First-principles data

We ran GGA-PBEsol on Li₂Ga₂S₃Te [C2] and found that its conventional cell volume is 348.2 Å³ and its number of formula units Z is 2. When IrRuNi₂Si₄ [Pm] is calculated with SevenNet-0 (machine-learned potential), the conventional cell volume (Z = 1) is 105.9 Å³. When beta-cristobalite-type germania [I4̄2d] is calculated with PET-MAD-S 1.6 (machine-learned potential), the conventional cell volume (12 atoms) is 191.5 Å³. We ran GGA-PBEsol on Pb₆SnTe₇ [R3̄] and found that its conventional cell volume (hexagonal axes, Z = 3) is 1390 Å³. We ran PET-OMat-S (machine-learned potential) on In₃AlAs₄ [R3m] and found that its conventional cell volume (hexagonal axes) is 672.8 Å³ and its number of formula units Z is 3. We ran r2SCAN+rVV10 on Cs2ZnTe2 [P42/mcm] and found that its conventional cell volume is 415.5 Å³ and its number of atoms in the cell is 10. We ran GGA-PBEsol on Nb₃Si₂ [P4/mbm] and found that its conventional cell volume is 155.8 Å³ and its number of formula units Z is 2. When Cs₆InO₃ [C2/m] is calculated with r2SCAN+rVV10, the conventional cell volume (Z = 4) is 2187 Å³. We ran r2SCAN+rVV10 on RbMgScCl₆ [P3̄1c] and found that its conventional cell volume is 521.6 Å³, its number of atoms in the cell is 18 and its volume per atom is 28.98 Å³. We ran non-SCC DFTB (tight binding) on quartz (silica) [P3₂21] and found that its conventional cell volume (Z = 3) is 110.6 Å³. When Pb₄SnSTe₄ [R3̄m] is calculated with PET-OMat-S (machine-learned potential), the conventional cell volume (hexagonal axes) is 994.2 Å³ and the number of atoms in the cell is 30. When CrGa₂S₄ [P3̄m1] is calculated with r2SCAN+rVV10, the conventional cell volume (Z = 1) is 141.4 Å³. We ran LDA on TaNbN2 [P-6] and found that its conventional cell volume is 132.9 Å³ and its number of formula units Z is 3. We ran GGA-PBEsol on Sn₂Ge₃Se₅ [Immm] and found that its conventional cell volume is 467.2 Å³ and its number of atoms in the cell is 20. When Y₂Cu₂O₅ [Pnma] is calculated with r2SCAN+U, the conventional cell volume is 496.1 Å³ and the number of formula units Z is 4. When zircon-type lanthanum vanadate is calculated with r2SCAN+U, the conventional cell volume (24 atoms) is 365.0 Å³.